First-principles data

When Eu2ZnVO2Se2 (P3m1) is calculated with r2SCAN, the enthalpy of formation is -2.00 eV atom⁻¹.

We ran HSE06 on Ba3TaP4 (Pnma) and found that its calculated band gap in the presence of spin-orbit coupling is 0.00 eV.